Computed values

| compound | space group | method | result |
|---|---|---|---|
| C22H42Si2 | P-1 | r²SCAN+rVV10 | electron occupation of the 3p subshell per silicon atom 2.0; electron occupation of the 2p subshell per carbon atom 3.3; mean energy of the filled carbon 2p states measured from the valence band edge -3.97 eV; electron occupation of the 1s subshell per hydrogen atom 0.8; mean energy of the filled hydrogen 1s states measured from the valence band edge -4.78 eV |
| Ba12SrCa3Ru8O36 | P-3m1 | DFT (r2SCAN) | electron occupation of the 5p subshell per barium atom 5.9; mean energy of the filled barium 5p states measured from the valence band edge -11.59 eV; electron occupation of the 4d subshell per ruthenium atom 5.6; mean energy of the filled ruthenium 4d states measured from the valence band edge -4.25 eV; electron occupation of the 2p subshell per oxygen atom 5.1; mean energy of the filled oxygen 2p states measured from the valence band edge -2.72 eV |
| Sn2OF2 | P21/m | r²SCAN+rVV10 | electron occupation of the 5s subshell per tin atom 1.6; mean energy of the filled tin 5s states measured from the valence band edge -4.85 eV; electron occupation of the 5p subshell per tin atom 1.1; mean energy of the filled tin 5p states measured from the valence band edge -4.01 eV; electron occupation of the 2p subshell per oxygen atom 5.0; mean energy of the filled oxygen 2p states measured from the valence band edge -4.16 eV |
| Ti8C4O3N | R-3m | DFT (r2SCAN) | electron occupation of the 2p subshell per nitrogen atom 4.2; occupied N 2p band center relative to the Fermi level -5.01 eV |
| BaCeP₂O₈ | C2/c | DFT (r2SCAN) | electron occupation of the 5p subshell per barium atom 6.0; mean energy of the filled barium 5p states measured from the valence band edge -10.05 eV; electron occupation of the 5d subshell per cerium atom 1.3; mean energy of the filled cerium 5d states measured from the valence band edge -3.49 eV; electron occupation of the 4f subshell per cerium atom 0.8; mean energy of the filled cerium 4f states measured from the valence band edge -1.34 eV |
| Sc5CO5 | C2/m | DFT (r2SCAN) | electron occupation of the 3d subshell per scandium atom 1.5; occupied Sc 3d band center relative to the Fermi level -4.77 eV; electron occupation of the 2p subshell per carbon atom 3.5; occupied C 2p band center relative to the Fermi level -2.99 eV; electron occupation of the 2p subshell per oxygen atom 5.0; occupied O 2p band center relative to the Fermi level -5.79 eV |
| LaP₅O₁₄ | P2₁/c | DFT (r2SCAN) | electron occupation of the 2p subshell per oxygen atom 4.9; mean energy of the filled oxygen 2p states measured from the valence band edge -2.93 eV |
| CdBaP₂O₇ | P-1 | DFT (r2SCAN) | electron occupation of the 2p subshell per oxygen atom 5.1; mean energy of the filled oxygen 2p states measured from the valence band edge -2.59 eV |
| Al2TeO6 | Pnnm | DFT (r2SCAN) | electron occupation of the 3p subshell per aluminum atom 0.7; mean energy of the filled aluminum 3p states measured from the valence band edge -4.18 eV; electron occupation of the 5s subshell per tellurium atom 0.7; mean energy of the filled tellurium 5s states measured from the valence band edge -9.72 eV; electron occupation of the 5p subshell per tellurium atom 1.3; mean energy of the filled tellurium 5p states measured from the valence band edge -5.72 eV |
| BaFe₂Se₄O₁₂ | P2/c | r²SCAN+U | electron occupation of the 2p subshell per oxygen atom 5.0; mean energy of the filled oxygen 2p states measured from the valence band edge -2.75 eV |
| CuIrNbMg | F-43m | DFT (r2SCAN) | electron occupation of the 4d subshell per niobium atom 4.5; occupied Nb 4d band center relative to the Fermi level -2.75 eV; electron occupation of the 5d subshell per iridium atom 8.1; occupied Ir 5d band center relative to the Fermi level -3.25 eV; electron occupation of the 3d subshell per copper atom 9.7; occupied Cu 3d band center relative to the Fermi level -3.23 eV |
| Ca3Fe2Ni4 | C2/m | DFT (r2SCAN) | electron occupation of the 3d subshell per iron atom 6.7; occupied Fe 3d band center relative to the Fermi level -2.95 eV; electron occupation of the 3d subshell per nickel atom 9.0; occupied Ni 3d band center relative to the Fermi level -1.96 eV |
| TcRaH₉ | P6₃/mmc | DFT (r2SCAN) | electron occupation of the 4d subshell per technetium atom 6.1; mean energy of the filled technetium 4d states measured from the valence band edge -1.65 eV; electron occupation of the 1s subshell per hydrogen atom 1.2; mean energy of the filled hydrogen 1s states measured from the valence band edge -1.57 eV |
| C16H12Ca3N2O16 | P-1 | r²SCAN+rVV10 | electron occupation of the 1s subshell per hydrogen atom 0.5; mean energy of the filled hydrogen 1s states measured from the valence band edge -5.86 eV |
| Sn₂InPd₃ | Cmcm | DFT (r2SCAN) | electron occupation of the 5s subshell per tin atom 1.5; occupied Sn 5s band center relative to the Fermi level -7.35 eV; electron occupation of the 5p subshell per tin atom 2.4; occupied Sn 5p band center relative to the Fermi level -3.13 eV |
| InLa₄Ge₂ | I-42d | DFT (r2SCAN) | electron occupation of the 5d subshell per lanthanum atom 2.0; occupied La 5d band center relative to the Fermi level -1.48 eV; electron occupation of the 4f subshell per lanthanum atom 0.1; occupied La 4f band center relative to the Fermi level -0.89 eV; electron occupation of the 5s subshell per indium atom 1.2; occupied In 5s band center relative to the Fermi level -5.07 eV |
| CrTa₄ | I4/m | DFT (r2SCAN) | electron occupation of the 5d subshell per tantalum atom 4.0; occupied Ta 5d band center relative to the Fermi level -1.99 eV; electron occupation of the 3d subshell per chromium atom 5.3; occupied Cr 3d band center relative to the Fermi level -1.37 eV |
| NpScRb₂Te₄ | P2/m | r²SCAN+rVV10 | electron occupation of the 4p subshell per rubidium atom 6.0; mean energy of the filled rubidium 4p states measured from the valence band edge -12.00 eV; electron occupation of the 3d subshell per scandium atom 1.6; mean energy of the filled scandium 3d states measured from the valence band edge -2.49 eV; electron occupation of the 6d subshell per neptunium atom 2.0; electron occupation of the 5f subshell per neptunium atom 4.2 |
| AlTlLi₂Te₄ | I-4 | r²SCAN+rVV10 | electron occupation of the 6s subshell per thallium atom 1.3; mean energy of the filled thallium 6s states measured from the valence band edge -6.16 eV; electron occupation of the 6p subshell per thallium atom 1.6; electron occupation of the 3p subshell per aluminum atom 1.8; electron occupation of the 5s subshell per tellurium atom 1.7; mean energy of the filled tellurium 5s states measured from the valence band edge -10.31 eV |
| Sc2Cu2Ge3 | Cmcm | DFT (r2SCAN) | electron occupation of the 4p subshell per germanium atom 3.3; occupied Ge 4p band center relative to the Fermi level -3.85 eV |
| La2Ni9Ga | Cmmm | DFT (r2SCAN) | electron occupation of the 4s subshell per gallium atom 1.3; occupied Ga 4s band center relative to the Fermi level -7.33 eV; electron occupation of the 4p subshell per gallium atom 2.5; occupied Ga 4p band center relative to the Fermi level -3.43 eV |
| In₈PtO₈ | Fm-3m | DFT (r2SCAN) | electron occupation of the 2p subshell per oxygen atom 4.9; mean energy of the filled oxygen 2p states measured from the valence band edge -3.40 eV |
| AlCo₆La₁₂ | Im-3 | DFT (r2SCAN) | electron occupation of the 5d subshell per lanthanum atom 2.3; occupied La 5d band center relative to the Fermi level -1.47 eV; electron occupation of the 4f subshell per lanthanum atom 0.2; occupied La 4f band center relative to the Fermi level -1.14 eV; electron occupation of the 3d subshell per cobalt atom 7.9; occupied Co 3d band center relative to the Fermi level -1.70 eV |
| BeNa₂SiO₄ | P2₁/c | DFT (r2SCAN) | electron occupation of the 3p subshell per silicon atom 0.9; mean energy of the filled silicon 3p states measured from the valence band edge -3.67 eV; electron occupation of the 2p subshell per oxygen atom 5.2; mean energy of the filled oxygen 2p states measured from the valence band edge -2.12 eV |
| PdNiV₂ | P4/mmm | DFT (r2SCAN) | electron occupation of the 3d subshell per vanadium atom 3.9; occupied V 3d band center relative to the Fermi level -1.78 eV; electron occupation of the 3d subshell per nickel atom 8.8; occupied Ni 3d band center relative to the Fermi level -2.47 eV; electron occupation of the 4d subshell per palladium atom 9.2; occupied Pd 4d band center relative to the Fermi level -3.86 eV |
| RhLaSi | P4/nmm | DFT (r2SCAN) | electron occupation of the 3p subshell per silicon atom 2.7; occupied Si 3p band center relative to the Fermi level -3.34 eV |
| Tl₂GeSe₂S | C2/m | r²SCAN+rVV10 | electron occupation of the 6s subshell per thallium atom 1.9; mean energy of the filled thallium 6s states measured from the valence band edge -4.35 eV; electron occupation of the 6p subshell per thallium atom 0.9; electron occupation of the 4s subshell per germanium atom 1.2; mean energy of the filled germanium 4s states measured from the valence band edge -9.80 eV; electron occupation of the 4p subshell per germanium atom 2.2 |
| V₂RbSbO₈ | Pnma | DFT (r2SCAN) | electron occupation of the 4p subshell per rubidium atom 6.0; mean energy of the filled rubidium 4p states measured from the valence band edge -7.87 eV; electron occupation of the 3d subshell per vanadium atom 2.9; mean energy of the filled vanadium 3d states measured from the valence band edge -2.82 eV; electron occupation of the 5s subshell per antimony atom 0.6; mean energy of the filled antimony 5s states measured from the valence band edge -7.86 eV |
| CrSiPO | P4/nmm | DFT (r2SCAN) | electron occupation of the 3d subshell per chromium atom 4.4; occupied Cr 3d band center relative to the Fermi level -2.29 eV; electron occupation of the 3p subshell per silicon atom 1.9; occupied Si 3p band center relative to the Fermi level -4.67 eV; electron occupation of the 3p subshell per phosphorus atom 3.4; occupied P 3p band center relative to the Fermi level -5.21 eV |
| Sn₃PtTi₁₂ | Pmmm | DFT (r2SCAN) | electron occupation of the 5p subshell per tin atom 3.3; occupied Sn 5p band center relative to the Fermi level -3.14 eV |
| Ga₃RhCa₂ | R-3m | DFT (r2SCAN) | electron occupation of the 4d subshell per rhodium atom 8.5; occupied Rh 4d band center relative to the Fermi level -2.26 eV; electron occupation of the 4s subshell per gallium atom 1.2; occupied Ga 4s band center relative to the Fermi level -6.49 eV; electron occupation of the 4p subshell per gallium atom 2.6; occupied Ga 4p band center relative to the Fermi level -2.82 eV |
| h-InTbO₃ | - | DFT (r2SCAN) | electron occupation of the 2p subshell per oxygen atom 4.9; mean energy of the filled oxygen 2p states measured from the valence band edge -1.64 eV |